First-principles data

Calculations on InIr2Sc (space group Fm-3m, #225) with PBEsol yield a density of states within about 0.2 eV of the Fermi energy of 0.195 states/eV per atom, an average Fermi velocity of 4.212 10⁵ m/s, a polarization-averaged intraband plasma energy of 2.755 eV and a mean ρ0 × λ over crystal directions of 45.57 10⁻¹⁶ Ω m².
Calculations on Fe5Ga (space group P-3m1) with PBEsol+DMFT yield a largest paramagnetic-state d-shell local moment at long times of 2.289 μ_B and a highest instantaneous on-site magnetic moment of the d electrons of 2.594 μ_B.
With r2SCAN, we obtain for the (10-10) surface of YNiSn (space group P-62m) (18.7 Å film) a theoretical E_gap of 0.00 eV.
Calculations on GaAl5 (space group Cmmm) with r2SCAN yield an Al–Al nearest-neighbor distance of 2.80 angstrom and a Ga–Al nearest-neighbor distance of 2.83 angstrom.
With r²SCAN+rVV10, we obtain for BiYSe3 (space group R3m, #160) a 4d-projected electron count per Y site in the occupied bands of 1.8, a 6s-projected electron count per Bi site in the occupied bands of 2.0, a centre of gravity of the occupied Bi 6s states with respect to the top of the valence band of -10.42 eV, a 6p-projected electron count per Bi site in the occupied bands of 2.3, a 4p-projected electron count per Se site in the occupied bands of 4.6 and a centre of gravity of the occupied Se 4p states with respect to the top of the valence band of -2.07 eV.
Calculations on BiSr3N(210) (space group Pm-3m, #221) (a half-occupied layer of SrBi termination above Sr2N, from the bulk band edges) with r²SCAN+rVV10 yield a VBM depth below vacuum of 2.72 eV.
Calculations on RhFeZr2 (space group P4/mmm, #123) with r2SCAN yield a Zr 4d PDOS at EF (states/eV/Zr atom) of 0.52, a Fe 3d PDOS at EF (states/eV/Fe atom) of 0.40 and a Rh 4d PDOS at EF (states/eV/Rh atom) of 0.44.
Calculations on Pt3CaGe2 (space group C2/m, #12) with HSE06 yield a theoretical E_gap of 0.00 eV.
Calculations on Au3Rb9O2 (space group P-3m1, #164) with r2SCAN yield a ΔEf of -0.58 eV atom⁻¹.
Calculations on Cu2AuGeSe4 (space group I-42m) with r2SCAN yield an elastic shear modulus of 20.1 GPa, an elastic modulus of 55.0 GPa, a ν of 0.37, a density of 6.63 g/cm^3, an inverse volume compressibility of 69.9 GPa and a Ranganathan–Ostoja-Starzewski anisotropy index of 1.1.
With r²SCAN+rVV10, we obtain for Im-3m Nb(100) on P-4m2 CdZnTe2(100) [zincblende (110)], fit 3 (remark: this method failed a lab check: work of separation) an interfacial work of separation of 2.15 J/m2.
Calculations on Mg3Cr2Al18 (space group Fd-3m) with r2SCAN yield an avg. spin mag. moment per Cr (own + induced) of 1.44 μ_B.
With HSE06, we obtain for MnBa3Sb2O6(10-10) (space group P-3m1, #164) (d_slab = 5.0 Å) a work function φ of 3.59 eV.
With r2SCAN, we obtain for V6AuAl5 (space group Immm) (remark: The state that began with all its spins parallel has lost its moments, and lies 150 meV per spin above this order in r2SCAN, which is far less than parallel spins do in the model. So its spins don't follow the model, and none of these values can be relied on) a Néel point of 1830 K, a mean-field ordering temperature of 2440 K, a Curie-Weiss temperature θCW of -1860 K, a bandwidth of spin-wave excitations of 774 meV and a maximum spin-wave velocity of 200 km s⁻¹.
With PBEsol+DMFT at 600 K with no U on the anions and a fixed double counting, paramagnetic, we obtain for Mn2ZnN (space group Cmcm) (double counting: fixed, bands: pbesol, kelvin: 600) a theoretical paramagnetic-phase band gap from dynamical mean-field theory of 0.0 eV, a largest long-time local moment (z component, paramagnetic DMFT) of 2.63 μ_B and a maximum DMFT instantaneous local moment √⟨m_z²⟩ of 3.06 μ_B.
Calculations on IrSiTe (space group P21/c, #14) with HSE06 yield a high-frequency relative permittivity of 15.2, a n of 3.90, an optical anisotropy Δn of 0.307, a below-gap reflectance of 0.350 and an electronic polarizability of 11.5 Å³ per formula unit.
With r²SCAN+rVV10, we obtain for NiVTe (space group P-3m1) a Ni 3d PDOS at EF (states/eV/Ni atom) of 0.73, a V 3d PDOS at EF (states/eV/V atom) of 1.16, a Te 5s PDOS at EF (states/eV/Te atom) of 0.006 and a Te 5p PDOS at EF (states/eV/Te atom) of 0.23.
Calculations on CuAuLa2Ge2 (space group P-6m2, #187) with SOGGA yield a density of states within about 0.2 eV of the Fermi energy of 0.452 states/eV per atom.
Calculations on CoAgS2 (space group R-3m, #166) with r2SCAN yield a high-frequency relative permittivity of 12.7, a phonon contribution to the static permittivity of 0.34, a n of 3.56, an optical anisotropy Δn of 0.193, a below-gap reflectance of 0.315 and an electronic polarizability of 13.0 Å³ per formula unit.
Calculations on Ga substituting for Al (site 2 of 2) in TaCo4Al3 (space group I4/mmm) (1 in 12) with PBEsol yield a density of states within about 0.4 eV of the Fermi energy of 0.489 states/eV per atom, a DOS spin polarization near EF of 27.10 %, a total spin moment per cell of 8.674 μ_B and a maximum local spin moment of 0.606 μ_B.
With r²SCAN+rVV10 with HSE06 band edges, we obtain for P63/mmc Nb4AlC3(0001) on Pnma GeSe(100) (remark: this method failed a lab check: a barrier's change between two metals on one substrate) an n-type barrier height of 0.21 eV and a p-type barrier height of 1.12 eV.
With r²SCAN+rVV10, we obtain for Lu2CI2 (space group P-3m1, #164) an n-type DOS effective mass of 1.7 mₑ, an effective density of states in the conduction band at 300 K of 5.5e+19 cm⁻³, an energy offset of the second conduction band from the first of 3.18 eV, a mh of 0.63 mₑ, a hole density-of-states effective mass of 1.3 mₑ and an effective DOS Nv (T = 300 K) of 3.5e+19 cm⁻³.
Calculations on AlSiS (space group R-3m) with rVV10 yield a frequency of the lowest Γ-point optical mode (negative values denote imaginary frequencies) of 76.57 cm^-1, an average lattice thermal conductivity at 300 K of 24.31 W/m·K, a phonon thermal conductivity perpendicular to the c-axis at 300 K of 34.68 W/m·K and a κl,avg (300 K, no isotope scattering) of 24.83 W/m·K.
With PBEsol, we obtain for Be2AsN3 (space group Cmc21, #36) an average electron effective mass of 0.54 mₑ.